First-principles data

When Al3CuIr (P3m1) is calculated with PBEsol, the volume of the unit cell is 75.83 Å³, the number of formula units Z is 1 and the volume per atom is 15.17 Å³.

When CdTiAlGa (Pmm2) is calculated with PBEsol, the volume of the unit cell is 131.2 Å³ and the number of atoms in the cell is 8.

We ran SevenNet-0 (machine-learned potential) on Cl6SnTi (Fm-3m) and found that its volume of the unit cell (32 atoms) is 1158 Å³.

We ran r2SCAN on AgAlMn2 (Fm-3m) and found that its volume of the unit cell is 254.4 Å³, its number of formula units Z is 4 and its volume per atom is 15.90 Å³.

When B3Ba6BiS12 (P2_1/c) is calculated with BEEF-vdW, the volume of the unit cell is 2358 Å³ and the number of atoms in the cell is 88.

When BrOY (R-3m) is calculated with r2SCAN, the volume of the unit cell (hexagonal axes, 18 atoms) is 388.6 Å³.

When R8 Ge (R-3) is calculated with PET-OMat-S (machine-learned potential), the volume of the unit cell (hexagonal axes, 24 atoms) is 520.1 Å³.

When FeRhSb6 (C2/m) is calculated with r2SCAN, the volume of the unit cell (32 atoms) is 792.0 Å³.

When Sc3AlO6 (P-3m1) is calculated with HSE06, the volume of the unit cell (Z = 1) is 116.5 Å³.

When NbPtS2Te2 (P2/m) is calculated with vdW-DF-cx, the volume of the unit cell (6 atoms) is 129.2 Å³.

We ran r2SCAN on AgHfPd3Zr (Imm2) and found that its volume of the unit cell (24 atoms) is 417.0 Å³.

When CsNa2RbS2 (P4mm) is calculated with LDA, the volume of the unit cell is 160.4 Å³, the number of formula units Z is 1 and the volume per atom is 26.73 Å³.